Calculated properties

SrRhH5 (space group Pbcm) | HSE06 | calculated smallest direct band-gap energy Eg,dir 2.90 eV | calculated band gap in the presence of spin-orbit coupling 2.53 eV
AgSbSO2F6 (space group P21/c) | HSE06 | calculated smallest direct band-gap energy Eg,dir 4.29 eV
RbFeMo2O8 (space group P-3) | HSE06 | calculated smallest direct band-gap energy Eg,dir 3.97 eV
Ca2LaUO6 (space group Pc) | HSE06 | calculated smallest direct band-gap energy Eg,dir 3.99 eV
MgAlCrS4 (space group Pnma) | HSE06 | calculated smallest direct band-gap energy Eg,dir 2.73 eV
GeSiF6 (space group C2/c) | HSE06 | calculated smallest direct band-gap energy Eg,dir 7.09 eV | calculated band gap in the presence of spin-orbit coupling 7.05 eV
CaTaBO5 (space group C2/c) | HSE06 | calculated smallest direct band-gap energy Eg,dir 4.96 eV | calculated band gap in the presence of spin-orbit coupling 4.89 eV | calculated minimum vertical band gap in the presence of SOC 4.93 eV
ZnBeTe2 (space group P-4m2) | HSE06 | calculated smallest direct band-gap energy Eg,dir 2.83 eV | calculated band gap in the presence of spin-orbit coupling 2.15 eV | calculated density 5.36 g/cm³ | decomposition energy (negative if stable) 26 meV atom⁻¹
Zn4OS3 (space group P-43m) | HSE06 | calculated smallest direct band-gap energy Eg,dir 2.29 eV | calculated band gap in the presence of spin-orbit coupling 2.27 eV
Ce2(CN2)N2 (space group P-3m1) | HSE06 | calculated smallest direct band-gap energy Eg,dir 2.24 eV | calculated band gap in the presence of spin-orbit coupling 2.13 eV
titanium nitride fluoride (TiNF) (space group P4/nmm) | r2SCAN | calculated smallest direct band-gap energy Eg,dir 1.53 eV
Pb2In2Si2O9 (space group Pna21) | HSE06 | calculated smallest direct band-gap energy Eg,dir 4.54 eV | calculated band gap in the presence of spin-orbit coupling 4.34 eV | calculated minimum vertical band gap in the presence of SOC 4.34 eV
IrPS (space group Pca21) | HSE06 | calculated smallest direct band-gap energy Eg,dir 3.32 eV
ZnNiAs2O7 (space group P21/c) | HSE06 | calculated smallest direct band-gap energy Eg,dir 4.25 eV
Lu2Zr2O7 (space group C2/m) | HSE06 | calculated smallest direct band-gap energy Eg,dir 5.89 eV
SrBi2O4 (space group C2/m) | HSE06 | calculated smallest direct band-gap energy Eg,dir 4.11 eV | calculated density 6.69 g/cm³ | decomposition energy (negative if stable) -31 meV atom⁻¹ [measured: density = 7.392 g/cm³ (from XRD lattice parameters)]
B13O6S9 (space group P321) | HSE06 | calculated smallest direct band-gap energy Eg,dir 4.03 eV
C14H16CuN2O6 (space group P21/c) | r2SCAN+rVV10 | calculated smallest direct band-gap energy Eg,dir 1.73 eV
PbSnGe2Te4 (space group R3m) | HSE06 | calculated smallest direct band-gap energy Eg,dir 0.95 eV
Bi2AsS2 (space group C2/m) | GW (G0W0 from r2SCAN) | calculated smallest direct band-gap energy Eg,dir 0.76 eV | QP renormalization factor Z_VBM 0.77 | quasiparticle renormalization factor Z at the CBM 0.79
HgIn2SnBr4 (space group C2/m) | HSE06 | calculated smallest direct band-gap energy Eg,dir 1.68 eV | calculated band gap in the presence of spin-orbit coupling 1.16 eV | calculated minimum vertical band gap in the presence of SOC 1.64 eV
natrochalcite-type NaNi2H3S2O10 | HSE06 | calculated smallest direct band-gap energy Eg,dir 5.59 eV
C17H14N2O3 (space group P-1) | HSE06 | calculated smallest direct band-gap energy Eg,dir 2.94 eV | calculated band gap in the presence of spin-orbit coupling 2.95 eV
Cu11Mg4O15 (space group Pmm2) | r2SCAN+U | calculated smallest direct band-gap energy Eg,dir 1.26 eV
KLiZn2O3 (space group P42/mnm) | HSE06 | calculated smallest direct band-gap energy Eg,dir 3.60 eV | calculated band gap in the presence of spin-orbit coupling 3.59 eV
(C2H5N4)(NO3) (space group Cc) | HSE06 | calculated smallest direct band-gap energy Eg,dir 5.54 eV | calculated band gap in the presence of spin-orbit coupling 5.46 eV
B1 argentous fluoride | HSE06 | calculated smallest direct band-gap energy Eg,dir 3.07 eV | calculated density 6.74 g/cm³ | decomposition energy (negative if stable) -49 meV atom⁻¹ [measured: smallest direct gap = 4.63 eV (single crystal, direct transition at zone centre), density = 7.076 g/cm³ (rock salt (B1))]
C18H14BrNO2 (space group P-1) | HSE06 | calculated smallest direct band-gap energy Eg,dir 3.01 eV | calculated band gap in the presence of spin-orbit coupling 3.01 eV
Ac2NbVO6 (space group R-3) | HSE06 | calculated smallest direct band-gap energy Eg,dir 1.90 eV
C10H18N2O7Zn (space group P-1) | HSE06 | calculated smallest direct band-gap energy Eg,dir 4.81 eV | calculated band gap in the presence of spin-orbit coupling 4.81 eV
NaBeAsO4 (space group I-4) | r2SCAN | calculated smallest direct band-gap energy Eg,dir 5.52 eV
C6H6FeN3O2S (space group P-1) | HSE06 | calculated smallest direct band-gap energy Eg,dir 2.41 eV | calculated band gap in the presence of spin-orbit coupling 2.36 eV